First-principles data

With PBEsol, Reuss's bound at 300 K, we obtain for ScNb<sub>5</sub>Ga<sub>2</sub>Si<sub>2</sub> (Amm2, #38) a B<sub>R</sub> (300 K, PBEsol) of 165.7 GPa.
With DFT (r2SCAN), we obtain for beta-ThAs<sub>2</sub> an E<sub>f</sub> of -1.21 eV/atom.
Calculations on Li<sub>3</sub>PO<sub>2</sub>S<sub>2</sub> (P2<sub>1</sub>, #4) with r2SCAN+rVV10 yield an atomic volume of 14.1 Å3/atom.
Calculations on CsCdI<sub>3</sub> (P6<sub>3</sub>/mmc, #194) with DFT (PBE) yield a calculated smallest valence-to-conduction band separation at the same k-point of 2.14 eV.